Computed values

formula  symmetry  method  DOS(E$_{F}$) [per eV per atom]
K5CdF8  I-4  r2SCAN  0.77
Ca3Sc2HfAs6  C2/m  r2SCAN  0.35
CsCl-type HfRu  -  r2SCAN  0.17
Pt7Zn3  C2/m  r2SCAN  0.62
Pd$_{2}$CrSe$_{2}$  Ibam, no. 72  r2SCAN  0.30
LaAu$_{2}$Al$_{3}$  C2/m, no. 12  r2SCAN  0.32
CaIr$_{4}$Ge$_{2}$  P4$_{2}$/mnm, no. 136  r2SCAN  0.36
La$_{2}$Au$_{5}$Si$_{3}$  Ibam, no. 72  r2SCAN  0.42